| Formula | Symmetry | Theory | Energy above hull [meV/atom] | Cohesive energy [eV/atom] | States at Fermi level [per eV per atom] | Unenhanced Sommerfeld coefficient [mJ/(mol K²)] | Density [g/cm³] |
|---|---|---|---|---|---|---|---|
| orthorhombic AgCaO2 | Cmme, no. 67 | r2SCAN meta-GGA | 6 | 4.39 | 0.18 | 1.72 | 5.63 |